Calculated properties

monoclinic La<sub>5</sub>As<sub>2</sub>O<sub>10</sub>Cl (C2/m); r²SCAN; energy above hull: 0.0 meV/atom; cohesive energy: 6.18 eV/atom; density: 5.71 g/cm³
monoclinic Ge<sub>2</sub>ON<sub>2</sub> (Cc); r²SCAN; energy above hull: 73 meV/atom; cohesive energy: 4.62 eV/atom; density: 4.80 g/cm³
Ba2LaUO6 (I4/m); r2SCAN+U; energy above hull: 8 meV/atom; density: 7.04 g/cm³
CuZnAs2O7 (P21/c); r2SCAN+U; energy above hull: 12 meV/atom; density: 4.89 g/cm³
orthorhombic C<sub>4</sub>H<sub>6</sub>FeO<sub>6</sub> (P2<sub>1</sub>2<sub>1</sub>2<sub>1</sub>); r2SCAN+U+rVV10; energy above hull: 116 meV/atom; density: 2.22 g/cm³
cubic Cs<sub>2</sub>LiNpBr<sub>6</sub> (Fm-3m); r2SCAN+rVV10; energy above hull: 8 meV/atom; cohesive energy: 3.67 eV/atom; density: 4.78 g/cm³
orthorhombic Bi<sub>2</sub>ZrO<sub>5</sub> (Pnma); r²SCAN; energy above hull: 53 meV/atom; cohesive energy: 5.21 eV/atom; density: 9.16 g/cm³; formation energy with spin-orbit coupling: -2.034 eV/atom
triclinic C<sub>8</sub>H<sub>6</sub>EuNO<sub>8</sub> (P-1); r2SCAN+rVV10; energy above hull: 221 meV/atom; cohesive energy: 5.30 eV/atom; density: 2.58 g/cm³
triclinic C<sub>13</sub>H<sub>9</sub>Cl<sub>2</sub>N<sub>5</sub>O<sub>2</sub>S (P-1); r2SCAN+rVV10; energy above hull: 370 meV/atom; cohesive energy: 4.95 eV/atom; density: 1.72 g/cm³
tetragonal Ga<sub>2</sub>BiP (I-42d); r2SCAN+rVV10; energy above hull: 57 meV/atom; cohesive energy: 3.24 eV/atom; density: 6.30 g/cm³; formation energy with spin-orbit coupling: -0.181 eV/atom
trigonal BaIr<sub>2</sub>P<sub>2</sub> (P3<sub>2</sub>21); r²SCAN; energy above hull: 25 meV/atom; cohesive energy: 5.60 eV/atom; density: 9.90 g/cm³; formation energy with spin-orbit coupling: -0.964 eV/atom
orthorhombic EuF<sub>3</sub>; r²SCAN; energy above hull: 0.0 meV/atom; cohesive energy: 5.20 eV/atom; density: 6.82 g/cm³; vs measured: density = 6.79 g/cm³
monoclinic NH<sub>4</sub>VBP<sub>2</sub>O<sub>8</sub>(OH) (P2<sub>1</sub>/c); r2SCAN+U; energy above hull: 0.0 meV/atom; density: 2.57 g/cm³; vs measured: density = 2.579 g/cm³ (monoclinic, single crystal, calculated from X-ray cell)
monoclinic Ca<sub>2</sub>SmTaO<sub>6</sub> (Pc); r²SCAN (remark: 4f levels left out); energy above hull: 0.0 meV/atom; density: 6.36 g/cm³; formation energy with spin-orbit coupling: -3.433 eV/atom
orthorhombic ScNbCo<sub>2</sub>Bi<sub>2</sub> (Pmn2<sub>1</sub>); r²SCAN; energy above hull: 57 meV/atom; cohesive energy: 4.35 eV/atom; density: 9.82 g/cm³; formation energy with spin-orbit coupling: -0.223 eV/atom
Cl6KPuRb2 (P21/c); r2SCAN+rVV10; energy above hull: 31 meV/atom; cohesive energy: 3.82 eV/atom; density: 3.38 g/cm³; formation energy with spin-orbit coupling: -2.390 eV/atom
rhombohedral Cd<sub>2</sub>Pt<sub>3</sub>O<sub>8</sub> (R-3m); r²SCAN; energy above hull: 0.0 meV/atom; cohesive energy: 4.11 eV/atom; density: 9.29 g/cm³; formation energy with spin-orbit coupling: -0.909 eV/atom
tetragonal Rb<sub>4</sub>OsO<sub>4</sub> (I4/m); r²SCAN; energy above hull: 0.0 meV/atom; cohesive energy: 3.91 eV/atom; density: 5.29 g/cm³; formation energy with spin-orbit coupling: -1.412 eV/atom
wakefieldite (CeVO<sub>4</sub>); r2SCAN+U; energy above hull: 0.0 meV/atom; density: 4.76 g/cm³; vs measured: density = 4.8 g/cm³ (wakefieldite, zircon type, calculated from X-ray cell, natural mineral with small Pb content)
vaterite-type ErBO<sub>3</sub> (C2/c); r²SCAN (remark: 4f levels left out); energy above hull: 0.0 meV/atom; density: 7.10 g/cm³
C18H22N2O4 (P-1); r2SCAN+rVV10; energy above hull: 138 meV/atom; cohesive energy: 4.85 eV/atom; density: 1.42 g/cm³
hexagonal Cs<sub>6</sub>MnTe<sub>4</sub> (P6<sub>3</sub>mc); r2SCAN+rVV10; energy above hull: 0.0 meV/atom; cohesive energy: 2.84 eV/atom; density: 4.24 g/cm³; formation energy with spin-orbit coupling: -1.191 eV/atom
Sr2Sc2(B2O5)(BO3)2 (P-1); r²SCAN; energy above hull: 0.0 meV/atom; cohesive energy: 6.73 eV/atom; density: 3.65 g/cm³
monoclinic USbSe<sub>4</sub> (C2/m); r2SCAN+rVV10; energy above hull: 52 meV/atom; cohesive energy: 4.12 eV/atom; density: 6.37 g/cm³; formation energy with spin-orbit coupling: -0.864 eV/atom
KCaTiCl6 (C2/c); r2SCAN+U+rVV10; energy above hull: 14 meV/atom; density: 2.21 g/cm³
monoclinic Mn<sub>2</sub>Nb<sub>2</sub>O<sub>7</sub> (C2/m); r2SCAN+U; energy above hull: 46 meV/atom; density: 4.32 g/cm³
orthorhombic Rb<sub>3</sub>Ag<sub>2</sub>O<sub>4</sub> (Cmcm); r²SCAN; energy above hull: 0.0 meV/atom; cohesive energy: 3.04 eV/atom; density: 4.81 g/cm³
tetragonal Zn<sub>2</sub>GeS<sub>4</sub> (I-42m); r²SCAN; energy above hull: 7 meV/atom; cohesive energy: 3.39 eV/atom; density: 3.70 g/cm³
La6Ag2AuC (P21/c); r²SCAN; energy above hull: 59 meV/atom; cohesive energy: 4.34 eV/atom; density: 6.95 g/cm³; formation energy with spin-orbit coupling: -0.310 eV/atom
monoclinic MgV<sub>3</sub>O<sub>8</sub> (C2/c); r2SCAN+U; energy above hull: 4 meV/atom; density: 3.41 g/cm³; vs measured: MgV3O8 (orthorhombic): density = 3.42 g/cm³ (calculated from unit cell, X-ray)
C10H7CuN7O (P-1); r2SCAN+rVV10; energy above hull: 313 meV/atom; cohesive energy: 5.09 eV/atom; density: 1.85 g/cm³
rhombohedral Rb<sub>3</sub>NaCe<sub>3</sub>S<sub>8</sub> (R-3m); r2SCAN+rVV10; energy above hull: 68 meV/atom; cohesive energy: 4.56 eV/atom; density: 3.60 g/cm³